Computed values

r²SCAN+rVV10 predicts that YbTe [Fm-3m] has a magnetic moment per atom of 0.00 Bohr magnetons per atom.
r²SCAN+rVV10 predicts that hexagonal Sr$_{5}$As$_{3}$H [P6$_{3}$/mcm] has a VB1–VB2 splitting of 1.06 eV.
r²SCAN gives Ge3(PO4)F3 [P1] a lattice vibrational free energy at 50 K of 64 meV per atom, a lattice vibrational free energy at 100 K of 61 meV per atom, a lattice vibrational free energy at 200 K of 46 meV per atom, a lattice vibrational free energy at 298 K of 23 meV per atom, a lattice vibrational free energy at 600 K of -84 meV per atom and a lattice vibrational free energy at 1000 K of -280 meV per atom.
LDA gives hexagonal Li$_{7}$Sb [P$\bar{6}$m2] a heat of formation of -0.28 eV/atom.
Experiment gives TiSi2 (Fddd) a resistivity of 18 μΩ cm (bulk material, depends strongly on preparation). phonons alone in r²SCAN, at 300 K gives C54 titanium disilicide an electron mean free path λ at 300 K (r2SCAN, with any SOC correction) of 12.1 nm and a phonon contribution to the electrical resistivity at 300 K of 11.16 μΩ·cm.
r²SCAN with spin–orbit coupling gives CaMnRuAs2 [I-4m2] a magneto-crystalline anisotropy energy density K$_{MCA}$ of 0.24 MJ/m³ and a magnetocrystalline anisotropy (MCA) of 0.14 meV per magnetic atom.
r²SCAN predicts that tetragonal ZrPd$_{5}$Sb [P4/mmm] (remark: metallic, and in good metals electrons carry most of the heat) has a B/G ratio of 3.10, a P-wave velocity V$_{P}$ of 4.63 km s⁻¹, a S-wave velocity V$_{S}$ of 2.20 km s⁻¹, an average elastic wave velocity v$_{m}$ of 2.47 km s⁻¹, a Debye temperature T$_{D}$ of 283 K and a minimum phonon thermal conductivity of 0.74 W m⁻¹ K⁻¹.
r²SCAN predicts that MgHf2C [P63/mmc] has a phonon-induced electrical resistivity parallel to the basal plane at 300 K of 14.84 μΩ·cm, a c-axis ρ$_{e}$-ph at 300 K of 60.50 μΩ·cm, a λ of 0.270 and an electron MFP at 300 K of 8.419 nm.